| formula | symmetry | functional | unscreened plasma frequency [eV] | rms Fermi velocity ⟨v_F²⟩^(1/2) [×10⁵ m/s] | figure of merit ρ0λ [×10⁻¹⁶ Ω m²] | plasma frequency along the direction where it is lowest [eV] | maximum plasma frequency [eV] | ρλ along the most favorable axis [×10⁻¹⁶ Ω m²] |
|---|---|---|---|---|---|---|---|---|
| Ba5Pd2Ga | I4/mcm | r²SCAN | 1.73 | 2.62 | 48.1 | 1.48 | 1.84 | 42.5 |